First-principles data

Formula	Space group	Method	Remark	Result
Ca3Fe2Zr2SiO12	No. 142	r2SCAN+U	-	convex hull distance ΔE_hull 0.0 meV/atom; mass density 4.19 g/cm³
MgH4S2Cl2	No. 12	r2SCAN+rVV10	-	convex hull distance ΔE_hull 57 meV/atom; E_coh 3.02 eV atom⁻¹; mass density 1.84 g/cm³
Tl3Sm2TbS6	No. 12	r2SCAN+rVV10	4f levels left out	convex hull distance ΔE_hull 1 meV/atom; mass density 6.60 g/cm³; energy of formation including the spin-orbit interaction -1.680 eV atom⁻¹
Na2Ni(SeO4)2	P-1	r2SCAN+U	-	convex hull distance ΔE_hull 29 meV/atom; mass density 3.70 g/cm³
KC4N3	No. 2	DFT (r2SCAN)	-	convex hull distance ΔE_hull 278 meV/atom; E_coh 5.62 eV atom⁻¹; mass density 1.50 g/cm³
Cu3Sc2(SeO3)6	No. 14	r2SCAN+U	-	convex hull distance ΔE_hull 0.0 meV/atom; mass density 4.18 g/cm³
SrPbS2	No. 123	r2SCAN+rVV10	-	convex hull distance ΔE_hull 0.0 meV/atom; E_coh 4.39 eV atom⁻¹; mass density 5.58 g/cm³; energy of formation including the spin-orbit interaction -1.529 eV atom⁻¹
Cs2GdScSe4	No. 164	r2SCAN+rVV10	-	convex hull distance ΔE_hull 13 meV/atom; E_coh 4.54 eV atom⁻¹; mass density 5.32 g/cm³